DFT results

r2SCAN + spin-orbit coupling run on rhombohedral VCu3Te3Se (space group R3m, rhombohedral) (remark: The undoped crystal's own electrons and holes change the coefficient by 10 μV/K or more up to 10¹⁸ per cm³ at 600 K and up to 10¹⁹ at 900 K, and the second set's often at heavier doping and lower temperature too. Those values hang on the gap, and on giving electrons and holes the same relaxation time. r2SCAN usually makes a gap too narrow. HSE06 gives these bands a gap of 1.03 eV) finished: intrinsic σ/τ at 600 K = 0.027 ×10¹⁸ per Ω m s, intrinsic σ/τ at 900 K = 0.35 ×10¹⁸ per Ω m s
HSE06 + spin-orbit coupling run on suredaite (SnPbS3) finished: intrinsic σ/τ at 900 K = 0.00077 ×10¹⁸ per Ω m s
r2SCAN + spin-orbit coupling run on orthorhombic AlBa3Sb3 (space group Cmce, orthorhombic) (remark: The undoped crystal's own electrons and holes change the coefficient by 10 μV/K or more up to 10¹⁸ per cm³ at 600 K and up to 10¹⁹ at 900 K, and the second set's often at heavier doping and lower temperature too. Those values hang on the gap, and on giving electrons and holes the same relaxation time. r2SCAN usually makes a gap too narrow. HSE06 gives these bands a gap of 0.80 eV) finished: ratio of a-axis electrical conductivity to relaxation time at room temperature without doping = 5.2e-06 ×10¹⁸ per Ω m s, ratio of a-axis electrical conductivity to relaxation time at 600 K without doping = 0.0068 ×10¹⁸ per Ω m s, ratio of a-axis electrical conductivity to relaxation time at 900 K without doping = 0.089 ×10¹⁸ per Ω m s, σb/τ (undoped, 300 K) = 6.7e-06 ×10¹⁸ per Ω m s, σb/τ (undoped, 600 K) = 0.010 ×10¹⁸ per Ω m s, σb/τ (undoped, 900 K) = 0.15 ×10¹⁸ per Ω m s
r2SCAN + spin-orbit coupling run on orthorhombic ZnCu2GeSe2S2 (space group Fmm2, orthorhombic) (remark: The undoped crystal's own electrons and holes change the coefficient by 10 μV/K or more up to 10¹⁸ per cm³ at 600 K and up to 10¹⁹ at 900 K, and the second set's often at heavier doping and lower temperature too. Those values, of which some even have their sign reversed, hang on the gap, and on giving electrons and holes the same relaxation time. r2SCAN usually makes a gap too narrow. HSE06 gives these bands a gap of 1.13 eV) finished: ratio of a-axis electrical conductivity to relaxation time at room temperature without doping = 0.00077 ×10¹⁸ per Ω m s, ratio of a-axis electrical conductivity to relaxation time at 600 K without doping = 0.096 ×10¹⁸ per Ω m s, ratio of a-axis electrical conductivity to relaxation time at 900 K without doping = 0.68 ×10¹⁸ per Ω m s, σb/τ (undoped, 300 K) = 0.00050 ×10¹⁸ per Ω m s, σb/τ (undoped, 600 K) = 0.076 ×10¹⁸ per Ω m s, σb/τ (undoped, 900 K) = 0.58 ×10¹⁸ per Ω m s
HSE06 + spin-orbit coupling run on tetragonal CuNaSe (space group P4/nmm, tetragonal) finished: intrinsic σ/τ at 600 K = 5.2e-05 ×10¹⁸ per Ω m s, intrinsic σ/τ at 900 K = 0.0046 ×10¹⁸ per Ω m s
r2SCAN + spin-orbit coupling run on orthorhombic Ga2Ru (space group Fddd, orthorhombic) (remark: The undoped crystal's own electrons and holes change the coefficient by 10 μV/K or more up to 10¹⁹ per cm³ at 600 K and up to 10¹⁹ at 900 K, and the second set's often at heavier doping and lower temperature too. Those values hang on the gap, and on giving electrons and holes the same relaxation time. HSE06 gives these bands a gap of 0.59 eV) finished: ratio of a-axis electrical conductivity to relaxation time at room temperature without doping = 0.027 ×10¹⁸ per Ω m s, ratio of a-axis electrical conductivity to relaxation time at 600 K without doping = 0.86 ×10¹⁸ per Ω m s, ratio of a-axis electrical conductivity to relaxation time at 900 K without doping = 3.3 ×10¹⁸ per Ω m s, σb/τ (undoped, 300 K) = 0.013 ×10¹⁸ per Ω m s, σb/τ (undoped, 600 K) = 0.44 ×10¹⁸ per Ω m s, σb/τ (undoped, 900 K) = 1.9 ×10¹⁸ per Ω m s
HSE06 + spin-orbit coupling run on orthorhombic SrBa3Si2 (space group Pmc2_1, orthorhombic) finished: undoped electrical conductivity over relaxation time along the c axis at room temperature = 9e-06 ×10¹⁸ per Ω m s, undoped electrical conductivity over relaxation time along the c axis at 600 K = 0.0097 ×10¹⁸ per Ω m s, undoped electrical conductivity over relaxation time along the c axis at 900 K = 0.14 ×10¹⁸ per Ω m s
r2SCAN + spin-orbit coupling run on Ta2NiSe5 (space group Cmcm) (remark: The undoped crystal's own electrons and holes change the coefficient by 10 μV/K or more up to 10²⁰ per cm³ at 300 K, up to 10²¹ at 600 K and up to 10²¹ at 900 K, and the second set's often at heavier doping and lower temperature too. Those values, of which some even have their sign reversed, hang on the overlap, and on giving electrons and holes the same relaxation time. r2SCAN can close a real gap) finished: ratio of a-axis electrical conductivity to relaxation time at room temperature without doping = 50 ×10¹⁸ per Ω m s, ratio of a-axis electrical conductivity to relaxation time at 600 K without doping = 73 ×10¹⁸ per Ω m s, ratio of a-axis electrical conductivity to relaxation time at 900 K without doping = 92 ×10¹⁸ per Ω m s, σb/τ (undoped, 300 K) = 1.8 ×10¹⁸ per Ω m s, σb/τ (undoped, 600 K) = 1.7 ×10¹⁸ per Ω m s, σb/τ (undoped, 900 K) = 1.7 ×10¹⁸ per Ω m s
r2SCAN + spin-orbit coupling run on costibite cobalt sulfoantimonide (space group Pmn2_1, orthorhombic) (remark: The undoped crystal's own electrons and holes change the coefficient by 10 μV/K or more up to 10²⁰ per cm³ at 300 K, up to 10²⁰ at 600 K and up to 10²⁰ at 900 K, and the second set's often at heavier doping and lower temperature too. Those values, of which some even have their sign reversed, hang on the overlap, and on giving electrons and holes the same relaxation time. r2SCAN can close a real gap. HSE06 gives these bands a gap of 0.58 eV) finished: ratio of a-axis electrical conductivity to relaxation time at room temperature without doping = 4.6 ×10¹⁸ per Ω m s, ratio of a-axis electrical conductivity to relaxation time at 600 K without doping = 9.9 ×10¹⁸ per Ω m s, ratio of a-axis electrical conductivity to relaxation time at 900 K without doping = 17 ×10¹⁸ per Ω m s, σb/τ (undoped, 300 K) = 2.3 ×10¹⁸ per Ω m s, σb/τ (undoped, 600 K) = 4.5 ×10¹⁸ per Ω m s, σb/τ (undoped, 900 K) = 7.3 ×10¹⁸ per Ω m s
r2SCAN + spin-orbit coupling run on tetragonal VCuAg2Te4 (space group P-42m, tetragonal) (remark: The undoped crystal's own electrons and holes change the coefficient by 10 μV/K or more up to 10¹⁸ per cm³ at 600 K and up to 10¹⁹ at 900 K, and the second set's often at heavier doping and lower temperature too. Those values hang on the gap, and on giving electrons and holes the same relaxation time. r2SCAN usually makes a gap too narrow) finished: ratio of a-axis electrical conductivity to relaxation time at room temperature without doping = 8.5e-05 ×10¹⁸ per Ω m s, ratio of a-axis electrical conductivity to relaxation time at 600 K without doping = 0.060 ×10¹⁸ per Ω m s, ratio of a-axis electrical conductivity to relaxation time at 900 K without doping = 0.66 ×10¹⁸ per Ω m s, undoped electrical conductivity over relaxation time along the c axis at room temperature = 4e-05 ×10¹⁸ per Ω m s, undoped electrical conductivity over relaxation time along the c axis at 600 K = 0.029 ×10¹⁸ per Ω m s, undoped electrical conductivity over relaxation time along the c axis at 900 K = 0.37 ×10¹⁸ per Ω m s
r2SCAN + spin-orbit coupling run on trigonal AlGeP (space group P3m1, trigonal) (remark: The undoped crystal's own electrons and holes change the coefficient by 10 μV/K or more up to 10¹⁸ per cm³ at 900 K, and the second set's often at heavier doping and lower temperature too. Those values hang on the gap, and on giving electrons and holes the same relaxation time. r2SCAN usually makes a gap too narrow. HSE06 gives these bands a gap of 1.20 eV) finished: intrinsic σ/τ at 600 K = 0.0011 ×10¹⁸ per Ω m s, intrinsic σ/τ at 900 K = 0.039 ×10¹⁸ per Ω m s
HSE06 + spin-orbit coupling run on hexagonal moly disulfide (MoS2) (space group P6_3/mmc, hexagonal) finished: intrinsic σ/τ at 900 K = 0.00021 ×10¹⁸ per Ω m s
HSE06 + spin-orbit coupling run on BaAuTeF (space group P4/nmm) finished: ratio of a-axis electrical conductivity to relaxation time at 900 K without doping = 0.0024 ×10¹⁸ per Ω m s, undoped electrical conductivity over relaxation time along the c axis at 900 K = 0.00017 ×10¹⁸ per Ω m s
HSE06 + spin-orbit coupling run on orthorhombic HgAg2SiO4 (space group Fmm2, orthorhombic) finished: intrinsic σ/τ at 600 K = 0.00019 ×10¹⁸ per Ω m s, intrinsic σ/τ at 900 K = 0.013 ×10¹⁸ per Ω m s
r2SCAN + spin-orbit coupling run on tetragonal ThSiSe (space group I4/mmm, tetragonal) (remark: The undoped crystal's own electrons and holes change the coefficient by 10 μV/K or more up to 10²⁰ per cm³ at 300 K, up to 10²¹ at 600 K and up to 10²¹ at 900 K, and the second set's often at heavier doping and lower temperature too. Those values hang on the overlap, and on giving electrons and holes the same relaxation time. r2SCAN can close a real gap. HSE06 gives these bands no gap) finished: intrinsic σ/τ at 600 K = 170 ×10¹⁸ per Ω m s, intrinsic σ/τ at 900 K = 200 ×10¹⁸ per Ω m s
r2SCAN + spin-orbit coupling run on monoclinic HgCu2GeTeSe3 (space group Cm, monoclinic) (remark: The undoped crystal's own electrons and holes change the coefficient by 10 μV/K or more up to 10¹⁹ per cm³ at 300 K, up to 10²⁰ at 600 K and up to 10²⁰ at 900 K, and the second set's often at heavier doping and lower temperature too. Those values, of which some even have their sign reversed, hang on the overlap, and on giving electrons and holes the same relaxation time. r2SCAN can close a real gap. HSE06 gives these bands a gap of 0.38 eV) finished: undoped electrical conductivity over relaxation time along the best-conducting direction at room temperature = 1.7 ×10¹⁸ per Ω m s, undoped electrical conductivity over relaxation time along the best-conducting direction at 600 K = 4.3 ×10¹⁸ per Ω m s, undoped electrical conductivity over relaxation time along the best-conducting direction at 900 K = 8.1 ×10¹⁸ per Ω m s, second-largest principal value of intrinsic σ/τ at room temperature = 1.5 ×10¹⁸ per Ω m s, second-largest principal value of intrinsic σ/τ at 600 K = 3.4 ×10¹⁸ per Ω m s, second-largest principal value of intrinsic σ/τ at 900 K = 6.2 ×10¹⁸ per Ω m s
r2SCAN + spin-orbit coupling run on rhombohedral As2Se2S (space group R-3m, rhombohedral) (remark: The undoped crystal's own electrons and holes change the coefficient by 10 μV/K or more up to 10¹⁸ per cm³ at 600 K and up to 10¹⁹ at 900 K, and the second set's often at heavier doping and lower temperature too. Those values hang on the gap, and on giving electrons and holes the same relaxation time. r2SCAN usually makes a gap too narrow. HSE06 gives these bands a gap of 0.80 eV) finished: ratio of a-axis electrical conductivity to relaxation time at room temperature without doping = 2.8e-05 ×10¹⁸ per Ω m s, ratio of a-axis electrical conductivity to relaxation time at 600 K without doping = 0.029 ×10¹⁸ per Ω m s, ratio of a-axis electrical conductivity to relaxation time at 900 K without doping = 0.43 ×10¹⁸ per Ω m s, undoped electrical conductivity over relaxation time along the c axis at room temperature = 1.2e-05 ×10¹⁸ per Ω m s, undoped electrical conductivity over relaxation time along the c axis at 600 K = 0.012 ×10¹⁸ per Ω m s, undoped electrical conductivity over relaxation time along the c axis at 900 K = 0.17 ×10¹⁸ per Ω m s
r2SCAN + spin-orbit coupling run on monoclinic HfCu2S3 (space group P2_1/m, monoclinic) (remark: The undoped crystal's own electrons and holes change the coefficient by 10 μV/K or more up to 10¹⁸ per cm³ at 600 K and up to 10¹⁹ at 900 K, and the second set's often at heavier doping and lower temperature too. Those values hang on the gap, and on giving electrons and holes the same relaxation time. r2SCAN usually makes a gap too narrow) finished: undoped electrical conductivity over relaxation time along the best-conducting direction at 600 K = 0.020 ×10¹⁸ per Ω m s, undoped electrical conductivity over relaxation time along the best-conducting direction at 900 K = 0.33 ×10¹⁸ per Ω m s, second-largest principal value of intrinsic σ/τ at 600 K = 0.0045 ×10¹⁸ per Ω m s, second-largest principal value of intrinsic σ/τ at 900 K = 0.063 ×10¹⁸ per Ω m s, lowest principal conductivity over scattering time at 600 K without doping = 0.0019 ×10¹⁸ per Ω m s, lowest principal conductivity over scattering time at 900 K without doping = 0.035 ×10¹⁸ per Ω m s
r2SCAN + spin-orbit coupling run on K2Cu2GeS4 (space group P2/c) finished: intrinsic σ/τ at 900 K = 0.00026 ×10¹⁸ per Ω m s